r²SCAN run on Pd8InSe2 [Cm, #8] finished: Drude plasma frequency = 2.78 eV, rms band velocity at the Fermi level = 3.27 ×10⁵ m/s, ρλ = 22.1 ×10⁻¹⁶ Ω m², plasma frequency along the direction where it is lowest = 2.55 eV, largest principal value of ω_p = 3.09 eV, resistivity × MFP along the best axis = 18.9 ×10⁻¹⁶ Ω m²
r2SCAN+rVV10 run on tetragonal InGaSb2(100) [zincblende (110)] with a cubic InAs(110) overlayer, lattice match 3 finished: work of separation per unit interface area = 0.77 J m⁻², d_min across the interface = 2.49 angstrom, interfacial dipole shift = -0.03 eV
HSE06 + SOC run on InP/AlAs0.5P0.0625Sb0.4375 heterojunction, coherently strained to (001)-oriented InP finished: electron barrier from InP into AlAs0.5P0.0625Sb0.4375 = 0.516 eV, hole barrier from InP into AlAs0.5P0.0625Sb0.4375 = -0.396 eV, calculated E_g(InP) = 1.38 eV, calculated E_g(AlAs0.5P0.0625Sb0.4375) = 1.50 eV
r²SCAN run on Na5Li3Ti2S8 [C2/c, #15] finished: per-atom electron population of the occupied Ti(3d) states = 2.7, per-atom electron population of the occupied S(3p) states = 5.0, occupied S 3p band centre relative to the VBM = -1.46 eV
r²SCAN run on LaYAg [I4mm, #107] finished: J_s = 0.17 T, degree of spin polarisation at the Fermi energy = -3 %
r2SCAN+rVV10 run on SrAg2GaGe [Imm2, #44], on the lattice of SrZn2GaGe finished: mean density of states in a window of roughly ±0.2 eV centred on E_F = 0.341 states/eV per atom
DFT-LDA run on InPbCrF6 [P3, #143] finished: heat of formation = -2.4 eV/atom
AM05 run on sudburyite (palladium monoantimonide) [P6_3/mmc, #194] finished: mean density of states in a window of roughly ±0.2 eV centred on E_F = 0.471 states/eV per atom, mean Fermi velocity ⟨v_F⟩ = 7.695 10⁵ m/s
r²SCAN run on LaGa2Al2 [I4/mmm], (112) surface, ending in Ga over LaAl2 finished: vacuum work function = 3.9 eV
r2SCAN+rVV10 run on La6BiSb2As3 [C2/m, #12] finished: elastic stiffness C11 = 142 GPa, elastic stiffness C12 = 22.6 GPa, elastic stiffness C13 = 25.0 GPa, elastic stiffness C22 = 109 GPa, elastic stiffness C23 = 56.9 GPa, elastic stiffness C33 = 107 GPa
r2SCAN + SOC run on Mn3Ni7Ge2 [I4/mmm, #139] finished: total spin magnetisation (μ₀M_spin) = 1.27 T
r²SCAN run on Zn2GaAl6 [C2/m, #12] finished: unsigned quadrupole coupling constant (QCC) of Ga = 28.0 MHz, Ga NQR frequency ν_NQR (highest line) = 15.0 MHz
r2SCAN with HSE06 band edges run on Rh2Si on diamond(110) (remark: this method failed its lab check) finished: electron barrier height = 4.16 eV, hole barrier height = 1.14 eV
r2SCAN+SOC run on TiRuC [Pmn2_1, #31] finished: heat of formation = -0.5 eV/atom
PET-OMat-S (machine-learned potential) run on Sr3Cu2Fe2O5Se2 [I4/mmm] finished: cell volume per atom = 16 Å³/atom
r²SCAN run on MnCo2Ga8 [Cmmm, #65], dilute-limit Sn incorporation (remark: it replaces Ga; with a chemical potential of -0.08 eV for the replaced atom) finished: ΔH_sol (elemental solute reference) = 0.21 eV
HISS run on (110)-oriented Ti2MoFe surface [P4/mmm, #123], 8.5 Å film (remark: doubtful: it includes the strain energy of another functional's geometry) finished: surface formation energy = 2.9 J m⁻²
r2SCAN+U shifted to the HSE06 gap run on KVO2Cl [P2_1/m, #11] finished: refractive index n (λ → ∞) = 1.71, high-frequency dielectric constant = 2.91, refractive index at 589 nm = 1.74, Δn(λ → ∞) = 0.115, Δn at 589 nm = 0.123, Abbe number V_d = 28
r2SCAN+rVV10 run on PdPtBi6 [C2/m, #12] finished: Drude plasma frequency = 3.44 eV, rms band velocity at the Fermi level = 5.18 ×10⁵ m/s, ρλ = 23.8 ×10⁻¹⁶ Ω m², plasma frequency along the direction where it is lowest = 3.40 eV, largest principal value of ω_p = 3.46 eV, resistivity × MFP along the best axis = 23.4 ×10⁻¹⁶ Ω m²
r2SCAN with HSE06 band edges run on distorted perovskite calcium hafnium sulfide, v(S), site 4c at 0.47 0.25 0.62 (remark: further charges may be stable) finished: E_ZPL (hole capture, initial charge +1) = 2.12 eV, Franck–Condon relaxation energy on hole trapping by the +1 charge state = 0.59 eV, mean energy of the phonons coupled to hole capture by a centre of charge +1 = 26 meV, Huang–Rhys factor (lower bound) for hole capture in the +1 charge state = 22.5, classical hole capture barrier (q = +1) = 1.00 eV, emission maximum assuming radiative hole capture by a center of charge +1 = 1.53 eV
r2SCAN+rVV10 run on AuBiSb2 [C2/m] finished: Bader volume averaged over Au sites = 25.8 Å3, Bader volume averaged over Bi sites = 27.6 Å3, Bader volume averaged over Sb sites = 27.0 Å3
r2SCAN with HSE06 band edges run on C49-TiSi2 on Si(001), with segregated Pt (remark: this method failed its lab check) finished: electron barrier height = 0.95 eV, hole barrier height = 0.17 eV
r²SCAN run on HfMn4Sn [F-43m, #216] finished: cell volume per atom = 16 Å³/atom
r²SCAN run on Ca4AgBi [C2/c, #15] finished: Drude plasma frequency = 2.03 eV, rms band velocity at the Fermi level = 3.48 ×10⁵ m/s, ρλ = 44.5 ×10⁻¹⁶ Ω m², plasma frequency along the direction where it is lowest = 1.62 eV, largest principal value of ω_p = 2.50 eV, resistivity × MFP along the best axis = 31.6 ×10⁻¹⁶ Ω m²